Formula  Space group  System  Method  Remark  Result
α-CaF2  -  Na–O complex (Na_Ca–O_F)  HSE06  -  pair binding energy for EF at midgap (positive if bound) -0.43 eV; pair binding energy for EF at the CBM (positive if bound) -0.95 eV
wurtzite ZnO  -  Cl–N complex (Cl_O–N_O)  PBE0  -  pair binding energy for Cl_O^{+1} + N_O^{0} -> (Cl_O–N_O)^{+1} (positive if bound) 0.16 eV; pair binding energy for Cl_O^{+1} + N_O^{-1} -> (Cl_O–N_O)^{0} (positive if bound) 0.49 eV
zinc-blende CdTe  F-43m  P on Te's site next to P on Te's site  HSE06  -  pair binding energy for P_Te^{-1} + P_Te^{-1} -> (P_Te–P_Te)^{-2} (positive if bound) -0.32 eV
bixbyite In2O3  Ia-3, No. 206  W–Zn complex (W_In–Zn_In)  r²SCAN  -  pair binding energy for W_In^{+3} + Zn_In^{-1} -> (W_In–Zn_In)^{+2} (positive if bound) 1.46 eV
rhombohedral LaAlO3  R-3c  vacancy of La next to a vacancy of O  HSE06  -  pair binding energy for neutral defects (positive if bound) 7.25 eV
C-type Y2O3  -  Al–Si complex (Al_Y–Si_Y)  PBE0  the host may rearrange around Al_Y–Si_Y(+3)  pair binding energy for Al_Y^{+1} + Si_Y^{+2} -> (Al_Y–Si_Y)^{+3} (positive if bound) 0.69 eV
zinc-blende GaAs  F-43m, No. 216  Mg–Si complex (Mg_Ga–Si_As)  HSE06  -  pair binding energy for Mg_Ga^{-1} + Si_As^{-1} + 2 h⁺ -> (Mg_Ga–Si_As)^{0} (positive if bound) 0.06 eV; pair binding energy for Mg_Ga^{-1} + Si_As^{-1} + h⁺ -> (Mg_Ga–Si_As)^{-1} (positive if bound) -0.06 eV; pair binding energy for Mg_Ga^{-1} + Si_As^{-1} -> (Mg_Ga–Si_As)^{-2} (positive if bound) -0.86 eV
monoclinic HfO2  P21/c  Ba on Hf's site next to Ti on Hf's site  HSE06  the host may rearrange around Ba_Hf–Ti_Hf(0); the host may rearrange around Ba_Hf(0)  pair binding energy for neutral defects (positive if bound) 1.06 eV
zinc-blende InP  F-43m, No. 216  Cd–Si complex (Cd_In–Si_In)  r²SCAN  -  pair binding energy for Cd_In^{-1} + Si_In^{+1} -> (Cd_In–Si_In)^{0} (positive if bound) 0.32 eV
wurtzite BeO  P63mc  B on Be's site next to F on O's site  HSE06  B_Be–F_O can rearrange into a lower defect  pair binding energy for B_Be^{+1} + F_O^{+1} -> (B_Be–F_O)^{+2} (positive if bound) -0.98 eV; pair binding energy for B_Be^{0} + F_O^{+1} -> (B_Be–F_O)^{+1} (positive if bound) 1.19 eV; pair binding energy for B_Be^{-1} + F_O^{+1} -> (B_Be–F_O)^{0} (positive if bound) 1.77 eV; pair binding energy for B_Be^{-1} + F_O^{0} -> (B_Be–F_O)^{-1} (positive if bound) 2.32 eV; pair binding energy for B_Be^{-1} + F_O^{-1} -> (B_Be–F_O)^{-2} (positive if bound) 2.00 eV
monoclinic ZrO2  P21/c  Al on Zr's site next to Sc on Zr's site  HSE06  the host may rearrange around Al_Zr–Sc_Zr(0)  pair binding energy for Al_Zr^{0} + Sc_Zr^{0} -> (Al_Zr–Sc_Zr)^{0} (positive if bound) 1.13 eV
zinc-blende SiGe  -  Sn–H complex (Sn_Ge–H_i), alloy with ordered site occupancy  HSE06  Sn_Ge(0) can rearrange into a lower defect  pair binding energy for Sn_Ge^{0} + H_i^{-1} -> (Sn_Ge–H_i)^{-1} (positive if bound) 0.10 eV